Computed values

barium iridium germanide (BaIr2Ge2) (Fddd) was studied in r²SCAN, where its Ir–Ge nearest-neighbor distance equals 2.43 angstrom and its Ba–Ge nearest-neighbor distance equals 3.35 angstrom.
Within r2SCAN+rVV10, C22H30CuN4O14S2 (P-1) is found to have a H–O nearest-neighbor distance of 0.97 angstrom, a H–C nearest-neighbor distance of 1.08 angstrom, a N–C nearest-neighbor distance of 1.34 angstrom, a C–O nearest-neighbor distance of 1.39 angstrom, an O–S nearest-neighbor distance of 1.46 angstrom and a N–Cu nearest-neighbor distance of 1.99 angstrom.
francium thallium antimonide (Fr2Tl3Sb) (C2/c) was studied in r²SCAN, where its Tl–Sb nearest-neighbor distance equals 3.07 angstrom and its Fr–Tl nearest-neighbor distance equals 4.00 angstrom.
Within r2SCAN+rVV10, Cd4 Mn1 S4 Se1 (I-4) is found to have a Mn–S nearest-neighbor distance of 2.41 angstrom, a Cd–S nearest-neighbor distance of 2.53 angstrom and a Cd–Se nearest-neighbor distance of 2.63 angstrom.
Within r²SCAN, scandium ruthenium iridium boride (ScRuIr2B) (P4/mmm) is found to have an Ir–B nearest-neighbor distance of 2.04 angstrom, a Ru–B nearest-neighbor distance of 2.07 angstrom and a Sc–Ru nearest-neighbor distance of 2.89 angstrom.
C18H15F3O2S2 (P-1) was studied in r2SCAN+rVV10, where its H–O nearest-neighbor distance equals 1.01 angstrom, its C–H nearest-neighbor distance equals 1.08 angstrom, its C–O nearest-neighbor distance equals 1.25 angstrom, its C–F nearest-neighbor distance equals 1.35 angstrom, its C–C nearest-neighbor distance equals 1.38 angstrom and its C–S nearest-neighbor distance equals 1.75 angstrom.
Within r²SCAN, Dy2Pd2Cd intermetallic (P4/mbm) is found to have a Pd–Pd nearest-neighbor distance of 2.79 angstrom, a Dy–Pd nearest-neighbor distance of 2.84 angstrom and a Pd–Cd nearest-neighbor distance of 3.01 angstrom.
zirconium tin antimonide (ZrSnSb) (Fddd) was studied in r²SCAN, where its Sb–Sb nearest-neighbor distance equals 2.96 angstrom, its Zr–Zr nearest-neighbor distance equals 2.97 angstrom and its Zr–Sn nearest-neighbor distance equals 3.00 angstrom.